DFT results

Within r2SCAN+rVV10, TeSe₃O [P1] is found to have an elastic constant (C11) of 25.4 GPa, an elastic constant (C12) of 8.7 GPa, an elastic constant (C13) of 8.0 GPa, an elastic constant (C22) of 40.0 GPa, an elastic constant (C23) of 7.7 GPa and an elastic constant (C33) of 24.2 GPa.
Zr₂La₂O₇ [C2/m] was studied in r2SCAN meta-GGA, where its elastic constant (C44) equals 24.8 GPa, its elastic constant (C55) equals 37.7 GPa, its elastic constant (C66) equals 25.1 GPa, its elastic constant (C15) equals -15.1 GPa, its elastic constant (C25) equals 27.3 GPa and its elastic constant (C35) equals 3.2 GPa.
Within r2SCAN+U, RhCoF₆ [P1̄] is found to have an elastic constant (C24) of 20.1 GPa, an elastic constant (C25) of 1.5 GPa, an elastic constant (C26) of 0.2 GPa, an elastic constant (C34) of 0.7 GPa, an elastic constant (C35) of -2.8 GPa and an elastic constant (C36) of 3.2 GPa.
Within r2SCAN meta-GGA, Zn₃Ni₂Sc₂ [C2/m] is found to have an elastic constant (C11) of 155 GPa, an elastic constant (C12) of 81.4 GPa, an elastic constant (C13) of 73.6 GPa, an elastic constant (C22) of 172 GPa, an elastic constant (C23) of 99.5 GPa and an elastic constant (C33) of 167 GPa.
Cs₂N₃Br [P4/mbm] was studied in r2SCAN+rVV10, where its elastic constant (C11) equals 32.4 GPa, its elastic constant (C12) equals 13.6 GPa, its elastic constant (C13) equals 12.7 GPa, its elastic constant (C33) equals 31.3 GPa, its elastic constant (C44) equals 10.5 GPa and its elastic constant (C66) equals 10.6 GPa.
NaH₂PO₄·H₂O [Pna2₁] was studied in r2SCAN meta-GGA, where its elastic constant (C11) equals 64.8 GPa, its elastic constant (C12) equals 27.3 GPa, its elastic constant (C13) equals 20.1 GPa, its elastic constant (C22) equals 68.3 GPa, its elastic constant (C23) equals 23.5 GPa and its elastic constant (C33) equals 48.0 GPa.
Within r2SCAN+U, NiBi₂O₆ [Pnnm] is found to have an elastic constant (C44) of 69.9 GPa, an elastic constant (C55) of 41.6 GPa and an elastic constant (C66) of 80.0 GPa.
Within r2SCAN meta-GGA, Y3Ni2Ge4 [C2/m] is found to have an elastic constant (C46) of -2.5 GPa.
Within r2SCAN meta-GGA, RbC2N7O6 [P-1] is found to have an elastic constant (C44) of 5.6 GPa, an elastic constant (C55) of 6.5 GPa, an elastic constant (C66) of 5.7 GPa, an elastic constant (C14) of -0.2 GPa, an elastic constant (C15) of 0.4 GPa and an elastic constant (C16) of -0.8 GPa.
Within r2SCAN meta-GGA, CoPt [Cmcm] is found to have an elastic constant (C11) of 435 GPa, an elastic constant (C12) of 143 GPa, an elastic constant (C13) of 138 GPa, an elastic constant (C22) of 378 GPa, an elastic constant (C23) of 175 GPa and an elastic constant (C33) of 375 GPa.
Within r2SCAN meta-GGA, Ru₂FeZr₃ [P4/mmm] is found to have an elastic constant (C11) of 329 GPa, an elastic constant (C12) of 93.5 GPa, an elastic constant (C13) of 91.4 GPa, an elastic constant (C33) of 324 GPa, an elastic constant (C44) of 59.4 GPa and an elastic constant (C66) of 61.2 GPa.
MoK₂H₇ [C2/c] was studied in r2SCAN meta-GGA, where its elastic constant (C11) equals 72.1 GPa, its elastic constant (C12) equals 22.3 GPa, its elastic constant (C13) equals 26.1 GPa, its elastic constant (C22) equals 70.4 GPa, its elastic constant (C23) equals 14.8 GPa and its elastic constant (C33) equals 94.0 GPa.
Within r2SCAN meta-GGA, Ta2Nb5Pd2 [P-1] is found to have an elastic constant (C44) of 50.0 GPa, an elastic constant (C55) of 56.4 GPa, an elastic constant (C66) of 50.7 GPa, an elastic constant (C14) of -6.4 GPa, an elastic constant (C15) of 3.4 GPa and an elastic constant (C16) of 3.0 GPa.
Within r2SCAN meta-GGA, FeSrGe [P4/nmm] is found to have an elastic constant (C11) of 114 GPa, an elastic constant (C12) of 17.3 GPa, an elastic constant (C13) of 34.5 GPa, an elastic constant (C33) of 55.1 GPa, an elastic constant (C44) of 32.5 GPa and an elastic constant (C66) of 48.2 GPa.
Within r2SCAN meta-GGA, CuLaCaSe₂S [Cmcm] is found to have an elastic constant (C44) of 13.3 GPa, an elastic constant (C55) of 31.4 GPa and an elastic constant (C66) of 31.0 GPa.
MnZn₄S₅ [Cm] was studied in r2SCAN meta-GGA, where its elastic constant (C46) equals 9.4 GPa.
Mg4NiAu3 [P4/mmm] was studied in r2SCAN meta-GGA, where its elastic constant (C11) equals 113 GPa, its elastic constant (C12) equals 83.9 GPa, its elastic constant (C13) equals 82.7 GPa, its elastic constant (C33) equals 122 GPa, its elastic constant (C44) equals 60.5 GPa and its elastic constant (C66) equals 62.7 GPa.
AuCu3-type Sn₃Th was studied in r2SCAN meta-GGA, where its elastic constant (C11) equals 97.7 GPa, its elastic constant (C12) equals 62.5 GPa and its elastic constant (C44) equals 39.7 GPa.
Within r2SCAN meta-GGA, WV₃Nb₂ [R3̄m] is found to have an elastic constant (C11) of 307 GPa, an elastic constant (C12) of 163 GPa, an elastic constant (C13) of 166 GPa, an elastic constant (C33) of 336 GPa, an elastic constant (C44) of 79.2 GPa and an elastic constant (C14) of 8.4 GPa.
Within r2SCAN meta-GGA, In₂Cu₉Y [R3̄m] is found to have an elastic constant (C11) of 182 GPa, an elastic constant (C12) of 87.1 GPa, an elastic constant (C13) of 92.2 GPa, an elastic constant (C33) of 193 GPa, an elastic constant (C44) of 43.5 GPa and an elastic constant (C14) of 7.7 GPa.
Within r2SCAN meta-GGA, GaInZr₆ [P4/mmm] is found to have an elastic constant (C11) of 148 GPa, an elastic constant (C12) of 78.9 GPa, an elastic constant (C13) of 78.6 GPa, an elastic constant (C33) of 147 GPa, an elastic constant (C44) of 73.9 GPa and an elastic constant (C66) of 76.1 GPa.
La4RhPtAu2 [P2/m] was studied in r2SCAN meta-GGA, where its elastic constant (C11) equals 97.1 GPa, its elastic constant (C12) equals 46.1 GPa, its elastic constant (C13) equals 54.2 GPa, its elastic constant (C22) equals 96.9 GPa, its elastic constant (C23) equals 54.4 GPa and its elastic constant (C33) equals 86.7 GPa.
WNbTa₃ [C2/m] was studied in r2SCAN meta-GGA, where its elastic constant (C11) equals 298 GPa, its elastic constant (C12) equals 178 GPa, its elastic constant (C13) equals 176 GPa, its elastic constant (C22) equals 299 GPa, its elastic constant (C23) equals 174 GPa and its elastic constant (C33) equals 296 GPa.
Zn₄Y₃Ca [P4/mmm] was studied in r2SCAN meta-GGA, where its elastic constant (C11) equals 116 GPa, its elastic constant (C12) equals 16.5 GPa, its elastic constant (C13) equals 40.4 GPa, its elastic constant (C33) equals 93.3 GPa, its elastic constant (C44) equals 47.5 GPa and its elastic constant (C66) equals 27.0 GPa.
Within r2SCAN meta-GGA, RhCuSiS₄ [Imma] is found to have an elastic constant (C11) of 204 GPa, an elastic constant (C12) of 60.5 GPa, an elastic constant (C13) of 76.9 GPa, an elastic constant (C22) of 199 GPa, an elastic constant (C23) of 87.1 GPa and an elastic constant (C33) of 184 GPa.
WBa₄N₄Cl₂ [P2₁/m] was studied in r2SCAN+rVV10, where its elastic constant (C46) equals -1.1 GPa.
half-Heusler SnPtHf was studied in r2SCAN meta-GGA, where its elastic constant (C11) equals 236 GPa, its elastic constant (C12) equals 113 GPa and its elastic constant (C44) equals 83.1 GPa.
Bi₂Nb₃Ti₃ [R32] was studied in r2SCAN meta-GGA, where its elastic constant (C11) equals 181 GPa, its elastic constant (C12) equals 116 GPa, its elastic constant (C13) equals 117 GPa, its elastic constant (C33) equals 167 GPa, its elastic constant (C44) equals 53.2 GPa and its elastic constant (C14) equals 18.2 GPa.
Within r2SCAN meta-GGA, V₃Ta₄ [P6/mmm] is found to have an elastic constant (C11) of 265 GPa, an elastic constant (C12) of 174 GPa, an elastic constant (C13) of 157 GPa, an elastic constant (C33) of 337 GPa and an elastic constant (C44) of 69.6 GPa.
C₁₆H₁₄Cl₂CuN₄S₂ [P2₁/c] was studied in r2SCAN+rVV10, where its elastic constant (C44) equals 4.2 GPa, its elastic constant (C55) equals 3.8 GPa, its elastic constant (C66) equals 5.8 GPa, its elastic constant (C15) equals 1.4 GPa, its elastic constant (C25) equals 3.3 GPa and its elastic constant (C35) equals -2.1 GPa.
Mg₃As₂O₈ [I4̄] was studied in r2SCAN meta-GGA, where its elastic constant (C11) equals 225 GPa, its elastic constant (C12) equals 93.3 GPa, its elastic constant (C13) equals 81.2 GPa, its elastic constant (C33) equals 141 GPa, its elastic constant (C44) equals 67.1 GPa and its elastic constant (C66) equals 73.8 GPa.
ZnSc₂Ge₂ [P4/mbm] was studied in r2SCAN meta-GGA, where its elastic constant (C11) equals 140 GPa, its elastic constant (C12) equals 69.1 GPa, its elastic constant (C13) equals 68.4 GPa, its elastic constant (C33) equals 164 GPa, its elastic constant (C44) equals 85.4 GPa and its elastic constant (C66) equals 72.6 GPa.